Q: What does r2SCAN+U shifted to the HSE06 gap give for tetragonal Li2VO(SO4)2 (I4cm, No. 108)?
A: The n_∞ is 1.64, the ε_∞ is 2.68, the refractive index at a wavelength of 589 nm is 1.66, the birefringence Δn at long wavelengths is 0.110, the birefringence at 589 nm is 0.117 and the Abbe number V_d is 53.

Task: estimate the r2SCAN+U shifted to the HSE06 gap result for monoclinic MgFeGe2O6 (P2_1/c, No. 14).
Answer: n_∞ 1.83, ε_∞ 3.34, refractive index at a wavelength of 589 nm 1.87, birefringence Δn at long wavelengths 0.027, birefringence at 589 nm 0.032 and E_onset (direct absorption, α = 1/μm) 3.81 eV

Task: estimate the r2SCAN shifted to the HSE06 gap result for orthorhombic AgCuS (silver copper sulfide) (Fddd, No. 70).
Answer: n_∞ 2.81, ε_∞ 7.88, refractive index at a wavelength of 589 nm 3.25, birefringence Δn at long wavelengths 0.225, birefringence at 589 nm 0.361 and E_onset (direct absorption, α = 1/μm) 2.05 eV

Q: What does r2SCAN shifted to the HSE06 gap give for monoclinic DyMoO4F (P2_1/c, No. 14)?
A: The n_∞ is 1.96, the ε_∞ is 3.82, the refractive index at a wavelength of 589 nm is 2.00, the birefringence Δn at long wavelengths is 0.066, the birefringence at 589 nm is 0.073 and the Abbe number V_d is 32.

Task: estimate the r2SCAN shifted to the HSE06 gap result for cubic Cu6VWSe8 (F-43m, No. 216).
Answer: n_∞ 2.87, ε_∞ 8.23, refractive index at a wavelength of 589 nm 2.58, E_onset (direct absorption, α = 1/μm) 1.39 eV, theoretical energy difference ΔE (absorption onset minus band gap) 0.13 eV and E_onset (direct absorption, α = 10/μm) 1.40 eV

Q: What does r2SCAN shifted to the HSE06 gap give for monoclinic Ca2Si5N8 (P2_1, No. 4)?
A: The n_∞ is 2.01, the ε_∞ is 4.03, the refractive index at a wavelength of 589 nm is 2.05, the birefringence Δn at long wavelengths is 0.014, the birefringence at 589 nm is 0.015 and the Abbe number V_d is 37.

Task: estimate the r2SCAN shifted to the HSE06 gap result for tetragonal Nb4Rh5As5 (I-4, No. 82).
Answer: n_∞ 4.08, ε_∞ 16.6, refractive index at a wavelength of 589 nm 5.27, birefringence Δn at long wavelengths 0.010, birefringence at 589 nm 0.125 and E_onset (direct absorption, α = 1/μm) 1.87 eV

Q: What does r2SCAN+rVV10 shifted to the HSE06 gap give for hexagonal Rb6MgS4 (P6_3mc, No. 186)?
A: The n_∞ is 1.83, the ε_∞ is 3.36, the refractive index at a wavelength of 589 nm is 1.90, the birefringence Δn at long wavelengths is 0.002, the birefringence at 589 nm is 0.003 and the Abbe number V_d is 15.

Q: What does r2SCAN shifted to the HSE06 gap give for tetragonal TlAlF4 (thallium tetrafluoroaluminate) (P4/mmm, No. 123)?
A: The n_∞ is 1.67, the ε_∞ is 2.79, the refractive index at a wavelength of 589 nm is 1.70, the birefringence Δn at long wavelengths is 0.058, the birefringence at 589 nm is 0.067 and the Abbe number V_d is 36.

Q: What does r2SCAN shifted to the HSE06 gap give for orthorhombic KTaB2O6 (Pmn2_1, No. 31)?
A: The n_∞ is 1.72, the ε_∞ is 2.96, the refractive index at a wavelength of 589 nm is 1.75, the birefringence Δn at long wavelengths is 0.036, the birefringence at 589 nm is 0.043 and the Abbe number V_d is 40.

Q: What does r2SCAN+rVV10 shifted to the HSE06 gap give for triclinic C11H13N5O6 (P-1, No. 2)?
A: The n_∞ is 1.74, the ε_∞ is 3.02, the refractive index at a wavelength of 589 nm is 1.79, the birefringence Δn at long wavelengths is 0.261, the birefringence at 589 nm is 0.302 and the Abbe number V_d is 19.

Task: estimate the r2SCAN+rVV10 shifted to the HSE06 gap result for monoclinic Sr3Se2I2 (C2/m, No. 12).
Answer: n_∞ 2.00, ε_∞ 4.00, refractive index at a wavelength of 589 nm 2.07, birefringence Δn at long wavelengths 0.019, birefringence at 589 nm 0.026 and Abbe number V_d 19